First-principles data

According to r²SCAN+D4, As3Te4 (R-3m) has a net magnetic moment of 0.00 μB per formula unit.